- NbZnF$_6$ (#149): DFT (r2SCAN) mean phonon frequency (Zn) 180 cm-1, mean phonon frequency (Nb) 247 cm-1, mean phonon frequency (F) 287 cm-1